Simulation summary

Zn3NiTa2 (P63/mmc) | r²SCAN | colour CIELAB (L*) 77 | colour CIELAB (a*) 2 | colour CIELAB (b*) 2 | colour CIELAB (C*) 2